Calculations on ZrNbMo2Cr4C4 [I4mm] with DFT-HSE06 yield a unit-cell volume (Z = 2) of 270.5 Å³ and a volume per atom of 11.27 Å³. Calculations on K2Hg3Se4 [Pbcn] with r2SCAN+rVV10 yield a unit-cell volume (36 atoms) of 1043 Å³ and a volume per atom of 28.98 Å³. With WC, we obtain for BaMg2O3 [Immm] a unit-cell volume of 160.3 Å³ and a number of atoms in the cell of 12. Calculations on Sr2Ni3AuZn4 [Amm2] with r2SCAN+rVV10 yield a unit-cell volume (Z = 2) of 361.6 Å³. Calculations on ScZrN [P-6m2] with DFT-PBEsol yield a unit-cell volume of 92.86 Å³ and a number of atoms in the cell of 6. With DFT-r2SCAN, we obtain for Ti3S [Cmcm] a unit-cell volume (16 atoms) of 241.8 Å³. Calculations on KAg2F4 [I4/mmm] with DFT-r2SCAN yield a unit-cell volume of 236.7 Å³ and a number of formula units Z of 2. With r2SCAN+rVV10, we obtain for cubic perovskite CsCaCl3 [Pm-3m] a unit-cell volume (5 atoms) of 155.0 Å³. With DFT-PBEsol, we obtain for MgAgScTe3 [Cm] a unit-cell volume of 395.8 Å³ and a number of formula units Z of 2. Calculations on CsLuCdTe3 [Cmcm] with r2SCAN+rVV10 yield a unit-cell volume (Z = 4) of 866.4 Å³. Calculations on Ga7Al [Pm] with r2SCAN+rVV10 yield a unit-cell volume of 152.2 Å³ and a number of formula units Z of 1. Calculations on HfZrTiN3 [P3m1] with DFT-PBE yield a unit-cell volume of 67.59 Å³ and a number of formula units Z of 1. Calculations on Mo2Cu3 [P4/nmm] with PET-OMat-S (machine-learned potential) yield a unit-cell volume of 134.4 Å³, a number of formula units Z of 2 and a volume per atom of 13.44 Å³. With AM05, we obtain for Sc2In2GaN5 [R-3m] a unit-cell volume (hexagonal axes, 30 atoms) of 340.9 Å³. Calculations on AuCu3-type ScGa3 with DFT (LDA) yield a unit-cell volume of 64.12 Å³, a number of atoms in the cell of 4 and a volume per atom of 16.03 Å³. With DFT-r2SCAN, we obtain for BaPd6Ga12 [R-3m] a unit-cell volume (hexagonal axes) of 998.6 Å³ and a number of formula units Z of 3. Calculations on Li3SbS4 [Pmn2_1] with PET-OMAD-S (machine-learned potential) yield a unit-cell volume (Z = 2) of 343.5 Å³. With DFT-r2SCAN, we obtain for Na3Dy3PaS8 [R-3m] a unit-cell volume (hexagonal axes) of 1100 Å³ and a number of formula units Z of 3. With DFT-PBE, we obtain for Ca2CdGe [Fmmm] a unit-cell volume of 820.4 Å³ and a number of formula units Z of 8. Calculations on PdNiB2 [Pmn21] with DFT-r2SCAN yield a unit-cell volume (Z = 2) of 73.57 Å³. Calculations on Pd2HfGa [Fm-3m] with PET-OMATPES (a learned potential that was trained on r2SCAN), at its own relaxed structure and not DFT's yield a unit-cell volume (16 atoms) of 258.6 Å³. With DFT-HSE06, we obtain for CdSnSeO6 [P312] a unit-cell volume (9 atoms) of 109.1 Å³. With DFT-PBEsol, we obtain for Si4C3Ge [I-42m] a unit-cell volume (16 atoms) of 200.0 Å³. Calculations on β1-Ni3Si with DFT-PBE yield a unit-cell volume of 43.07 Å³ and a number of formula units Z of 1.